First-principles data

With r²SCAN, we obtain for chalcopyrite CuAlSe2 [I-42d] (+3% biaxial strain in the (100) plane, other dimensions held) a theoretical band gap of 1.22 eV. In experiments on unstrained CuAlSe2 (chalcopyrite, I-42d), the band gap is 2.67 eV. Calculations on CaS3O10 [#14] with r²SCAN yield a theoretical band gap of 5.98 eV.